Simulation summary

Calculations on C18H20Cu2I2N2O4S2 (No. 2) with r²SCAN+rVV10 yield a bulk elastic modulus of 18 GPa. With DFT (r2SCAN), we obtain for a random substitutional alloy of Ta1.5Mo1.5B2 (No. 127) a mixing energy of -26.7 meV atom⁻¹, a mixing enthalpy interaction parameter of -0.178 eV per shared site, a density ρ of 12.14 g/cm3 and a volume expansion relative to Vegard's rule of 0.0 %.